compound & space group & functional & remark & highest zone-center phonon [cm⁻¹] \\
\hline
ZrVN2 & R-3m & PET-OMAD-S (machine-learned potential) & without LO-TO splitting & 586 \\